Calculated properties

antiperovskite Ca3SnO / r2SCAN / unit cell volume (Z = 1): 111.8 Å³
PtMoTe4 [C2/m, monoclinic] / r2SCAN+rVV10 / unit cell volume: 311.4 Å³ / number of atoms in the cell: 12 / volume per atom: 25.95 Å³
MnHg2Ga2 [Fmmm, orthorhombic] / PBEsol (remark: not the ground state) / unit cell volume (20 atoms): 395.6 Å³ / volume per atom: 19.78 Å³
Cd2SnGeO6 [R3, rhombohedral] / PBE / unit cell volume (hexagonal axes): 386.6 Å³ / number of formula units Z: 3